Calculated properties

ZrTa2SnSe8 in P2/m, #10, +2% [010] uniaxial strain by r2SCAN+rVV10 -> lattice constant b 3.732 Å